ZrTiSnS6 (P3m1), -1% uniaxial strain along [11-20] by r²SCAN+rVV10 => calculated energy gap 0.7 eV
orthorhombic SrIn5Ga2 (Immm) by r²SCAN => 5s-projected electron count per In site in the occupied bands 1.2, DOS-weighted average of E − E_F over occupied In 5s states -5.11 eV, 5p-projected electron count per In site in the occupied bands 1.9, DOS-weighted average of E − E_F over occupied In 5p states -3.52 eV, 4s-projected electron count per Ga site in the occupied bands 1.3, DOS-weighted average of E − E_F over occupied Ga 4s states -5.88 eV
tetragonal SmNbSi (P4/nmm), (100)-oriented surface by the study of adsorption in HSE06 (starting from r²SCAN's structures) => adsorption energy E_ads of O at the HSE06 level -3.135 eV
1T-ZrS2 (P-3m1), Sc replacing Zr (Sc_Zr) by HSE => trap level E_t − E_v (1-/0) 0.02 eV, trap depth E_c − E_t (1-/0) 1.65 eV